{"formula": "In3SnO6", "sg": "R-3", "case": "compare: mixture", "xc": "RPBE", "RPBE equilibrium volume [Å^3/atom]": 14.46, "energy of formation E_f at the RPBE level [eV per atom]": -1.310}